Calculated properties

monoclinic C<sub>3</sub>H<sub>3</sub>NOS<sub>2</sub> [P2<sub>1</sub>/c] by r2SCAN+rVV10 => energy above hull 171 meV/atom, cohesive energy 4.62 eV/atom, density 1.73 g/cm³
cubic Ra<sub>2</sub>UZrO<sub>6</sub> [Fm-3m] by r2SCAN+U => energy above hull 4 meV/atom, density 8.74 g/cm³